{"compound": "neptunium rhodium hydride (NpRh3H)", "space_group": "Pm-3m, cubic", "method": "r2SCAN", "states at Fermi level with spin-orbit coupling [per eV per atom]": 0.94}
{"compound": "Rb4Au7Sn2 intermetallic", "space_group": "R-3m, rhombohedral", "method": "r2SCAN", "states at Fermi level with spin-orbit coupling [per eV per atom]": 0.25}
{"compound": "Pd5Pt2Ag2 intermetallic", "space_group": "P-1, triclinic", "method": "r2SCAN", "states at Fermi level with spin-orbit coupling [per eV per atom]": 1.26}
{"compound": "Y3Mg3Ir2Ga intermetallic", "space_group": "P-62m, hexagonal", "method": "r2SCAN", "states at Fermi level with spin-orbit coupling [per eV per atom]": 0.50}
{"compound": "ordered Mg0.625Hg0.375", "space_group": "P6_3/mcm, hexagonal", "method": "r2SCAN", "states at Fermi level with spin-orbit coupling [per eV per atom]": 0.26}
{"compound": "Ta3PtN", "space_group": "P21/m", "method": "r2SCAN", "states at Fermi level with spin-orbit coupling [per eV per atom]": 0.53, "cohesive energy with spin-orbit coupling [eV/atom]": 7.30}
{"compound": "ScMg2Bi intermetallic", "space_group": "P4/mmm, tetragonal", "method": "r2SCAN", "states at Fermi level with spin-orbit coupling [per eV per atom]": 0.69}
{"compound": "tantalum chromium silicide (TaCr2Si6)", "space_group": "C222, orthorhombic", "method": "r2SCAN", "states at Fermi level with spin-orbit coupling [per eV per atom]": 0.14, "cohesive energy with spin-orbit coupling [eV/atom]": 4.95}
{"compound": "manganese titanium telluride (MnTi4Te8)", "space_group": "C2/m, monoclinic", "method": "r2SCAN+rVV10", "states at Fermi level with spin-orbit coupling [per eV per atom]": 0.48}
{"compound": "Ta2V3Mn intermetallic", "space_group": "P6_3/mmc, hexagonal", "method": "r2SCAN", "states at Fermi level with spin-orbit coupling [per eV per atom]": 0.41, "cohesive energy with spin-orbit coupling [eV/atom]": 5.53}
{"compound": "TbZnSn intermetallic", "space_group": "P6_3/mmc, hexagonal", "method": "r2SCAN", "states at Fermi level with spin-orbit coupling [per eV per atom]": 0.15}
{"compound": "HfRhAu2 intermetallic", "space_group": "Cmcm, orthorhombic", "method": "r2SCAN", "states at Fermi level with spin-orbit coupling [per eV per atom]": 0.43}
{"compound": "SrAuSn intermetallic", "space_group": "Pnma, orthorhombic", "method": "r2SCAN", "states at Fermi level with spin-orbit coupling [per eV per atom]": 0.28}
{"compound": "ScMg4Pt5 intermetallic", "space_group": "P4/mmm, tetragonal", "method": "r2SCAN", "states at Fermi level with spin-orbit coupling [per eV per atom]": 0.26, "cohesive energy with spin-orbit coupling [eV/atom]": 4.61}
{"compound": "barium indium tin oxide (Ba2InSnO6)", "space_group": "Fm-3m, cubic", "method": "r2SCAN", "states at Fermi level with spin-orbit coupling [per eV per atom]": 0.60}
{"compound": "CeNi2Sn2", "space_group": "P4/nmm", "method": "r2SCAN", "states at Fermi level with spin-orbit coupling [per eV per atom]": 0.66}
{"compound": "ScWC2", "space_group": "P63/mmc", "method": "r2SCAN", "states at Fermi level with spin-orbit coupling [per eV per atom]": 0.72, "cohesive energy with spin-orbit coupling [eV/atom]": 7.15}
{"compound": "Nb3WMo6 intermetallic", "space_group": "P2_1/m, monoclinic", "method": "r2SCAN", "states at Fermi level with spin-orbit coupling [per eV per atom]": 0.43}
{"compound": "Co2Pt4CuAu intermetallic", "space_group": "P4mm, tetragonal", "method": "r2SCAN", "states at Fermi level with spin-orbit coupling [per eV per atom]": 0.76}
{"compound": "Na2BaCd2Sn2", "space_group": "R-3m", "method": "r2SCAN", "states at Fermi level with spin-orbit coupling [per eV per atom]": 0.12}
{"compound": "SrAg6Au6", "space_group": "Immm", "method": "r2SCAN", "states at Fermi level with spin-orbit coupling [per eV per atom]": 0.26}
{"compound": "Rh5Ir2Pt5 intermetallic", "space_group": "C2/m, monoclinic", "method": "r2SCAN", "states at Fermi level with spin-orbit coupling [per eV per atom]": 1.41, "cohesive energy with spin-orbit coupling [eV/atom]": 5.40}
{"compound": "PdAu3Sn6 intermetallic", "space_group": "P3m1, trigonal", "method": "r2SCAN", "states at Fermi level with spin-orbit coupling [per eV per atom]": 0.37}
{"compound": "HfNb3C2As2", "space_group": "P3m1, trigonal", "method": "r2SCAN", "states at Fermi level with spin-orbit coupling [per eV per atom]": 0.24}